Simulation summary

Sc4Sb2PS [P2/m], neutral Sc vacancy (V_Sc) (next to 2 P, 1 S and 3 Sb), 32-atom cell, chemical potentials of the pure elements; HSE06 (remark: doubtful: it includes the strain energy of another functional's geometry); formation energy 3.3 eV
BaCoRhGe2 (barium cobalt rhodium germanide) [I-4m2]; optB86b-vdW; formation energy -0.6 eV/atom
amorphous (Al2O3)0.565(P2O5)0.157(B2O3)0.13(SiO2)0.148; r2SCAN+rVV10 (remark: a learned potential made the glass); harmonic heat capacity (500 K) 1.02 J/(g K); harmonic heat capacity (600 K) 1.08 J/(g K)
ferroelectric orthorhombic HfO2 (100) on SiO2 (110) (I-42d); r2SCAN+rVV10 with HSE06 band edges; valence offset (film less substrate) 1.40 eV; conduction offset (film less substrate) -0.385 eV
MnTiTe3 (manganese titanium telluride) [R-3]; r2SCAN+rVV10; quadrupole coupling size (Ti) 4.30 MHz; highest NQR line (Ti) 0.922 MHz; field gradient Vzz (Te) -7.88 ×10²¹ V/m²; field gradient's asymmetry (Te) 0.33
CdGaPS [R3m], S vacancy; r2SCAN with HSE06 band edges; transition level above valence band (+2/0) 0.49 eV; transition level below conduction band (+2/0) 1.64 eV
CuCoSiS4 [Imma]; r2SCAN; bulk modulus 116 GPa
marcasite-type NiSb2 (110)/monoclinic Y2Si2O7 (010); r2SCAN+rVV10; shortest distance across 2.14 Å; interface dipole 1.88 eV
NaAgCd2Cl6 (sodium silver cadmium chloride) [C2/c]; r2SCAN+rVV10; mean Bader charge (Na) 0.88 e; mean Bader charge (Ag) 0.64 e; mean Bader charge (Cd) 1.18 e; mean Bader charge (Cl) -0.65 e
intermetallic CrRhPt14 [P4/mmm]; r2SCAN; site moments (Cr) -3.05 μB; site moments (Rh) 0.81 μB
antimony triselenide [Fdd2]; HSE06 + spin-orbit coupling; undoped carriers of each sign (300 K) 2.1e+15 per cm³; undoped carriers of each sign (600 K) 4.1e+17 per cm³; undoped carriers of each sign (900 K) 4.1e+18 per cm³
CaPt2Si2 (calcium platinum silicide) [P4/nmm]; r2SCAN; unscreened plasma energy of free electrons 4.95 eV; least unscreened plasma energy over polarisations 2.18 eV; lowest plasmon 18.15 eV; plasmonic quality −ε1/ε2 at 633 nm 0.74; sunlight absorbed by an opaque piece 34 %; daylight through a 10 nm film 37 %
ordered Sr1.5Ca0.5Zn [P4/mmm]; SevenNet-0 (machine-learned potential); lowest optical phonon at the zone centre (negative if imaginary) 36.87 cm⁻¹
Na2O2 [P-62m], holes; r2SCAN + spin-orbit coupling; highest power factor over relaxation time (300 K) 15 ×10¹⁰ W/(m K² s); highest power factor over relaxation time (600 K) 30 ×10¹⁰ W/(m K² s); highest power factor over relaxation time (900 K) 38 ×10¹⁰ W/(m K² s)
wurtzite BeTe [P63mc], Mg on Be's site; HSE06; transition level above valence band (0/-2) 2.78 eV; transition level below conduction band (0/-2) 0.13 eV
GaVO3 (gallium vanadium oxide) [Pnma]; r2SCAN+U; elastic constant (C11) 451 GPa; elastic constant (C12) 129 GPa; elastic constant (C13) 146 GPa; elastic constant (C22) 249 GPa; elastic constant (C23) 131 GPa; elastic constant (C33) 354 GPa
intermetallic RhPt2Zn8 [Immm]; r2SCAN; field gradient Vzz (Rh) -1.42 ×10²¹ V/m²
CrVO4-type InPO4 [Cmcm], C on O's site, site 8f at 0 0.25 0.06; r2SCAN with HSE06 band edges; unpaired electrons (charge +2) 0.00; unpaired electrons (charge +1) 1; unpaired electrons (charge 0) 0.00; unpaired electrons (charge -1) 1; unpaired electrons (charge -2) 0.00
Fr3GaO3 [C2/m]; r2SCAN+rVV10; field gradient Vzz (Ga) 8.34 ×10²¹ V/m²; field gradient's asymmetry (Ga) 0.17; quadrupole coupling size (Ga) 34.5 MHz; highest NQR line (Ga) 17.3 MHz
amorphous Ge16Se75S9 (at.%); r2SCAN+rVV10 (remark: a learned potential made the glass); harmonic heat capacity (100 K) 0.227 J/(g K); harmonic heat capacity (150 K) 0.273 J/(g K); harmonic heat capacity (200 K) 0.297 J/(g K); harmonic heat capacity (250 K) 0.310 J/(g K); harmonic heat capacity (300 K) 0.318 J/(g K); harmonic heat capacity (400 K) 0.326 J/(g K)
Ni5ZrO4(BO3)2 [Pmc2_1]; HSE06; sizes of the largest moments within atomic spheres (Ni) 1.69 μB; sizes of the largest moments within atomic spheres (O) 0.12 μB
germanium [P4_2/mnm], (1 1 0) surface, 9.2 Å layer with hydrogen surface passivation; PBEsol; surface energy relative to the bulk and H2 molecules 0.313 J/m²
intermetallic Sr2MgPt2Sn3 [Cm]; r2SCAN; states at the Fermi level 0.36 per eV per atom
Mg2MnAl3S8 [R-3m]; r2SCAN; vibrational free energy (50 K) 47 meV/atom; vibrational free energy (100 K) 45 meV/atom; vibrational free energy (200 K) 34 meV/atom; vibrational free energy (298 K) 13 meV/atom; vibrational free energy (600 K) -90 meV/atom; vibrational free energy (1000 K) -285 meV/atom